Calculated properties

Calculations on ordered Hf0.75Ti0.25N (R-3m, rhombohedral) with r2SCAN+rVV10 yield a work of adhesion to Zn(0001) (r2SCAN+rVV10) of 1.46 J/m², an interfacial energy γ with the zinc (0001) surface calculated using r2SCAN+rVV10 of 1.03 J/m² and a wetting ratio with the zinc (0001) surface calculated using r2SCAN with the rVV10 van der Waals correction of 1.226.